Computed values

InNiS$_{2}$ (space group Cc, monoclinic) by DFT (r2SCAN) -> magnetic moment 0.25 μB per atom
AlCuNa$_{2}$F$_{7}$ (space group Imma, orthorhombic) by DFT (r2SCAN) -> magnetic moment 0.00 μB per atom